[r2SCAN+rVV10] 1T-NbTe2: work of adhesion to MgO(001) by r2SCAN+rVV10 = 0.42 J/m², energy of the interface with MgO(001) by r2SCAN+rVV10 = 1.04 J/m²